Within r2SCAN+rVV10, Tm₃Sb (No. 86) is found to have a net spin moment without 4f moments (with spin-orbit coupling) of 0.65 μB per formula unit. AlAsS₃ (No. 12) was studied in the RPA on formation and cohesion (on r2SCAN's orbitals), where its cohesive energy by the RPA equals 3.58 eV per atom and its formation energy by the RPA equals -0.73 eV per atom. Within r²SCAN, Ag₃GeF₈ (No. 21) is found to have a resistivity times mean free path along worst axis of 607 ×10⁻¹⁶ Ω m² and a spin polarisation of current of -99 %. A neutral native Rb interstitial in RbScFeCl₆ (No. 149) (27 atoms per supercell) was studied in r²SCAN, where its net spin moment of the cell equals 11 μB and its largest spin moment on one atom equals 3.408 μB.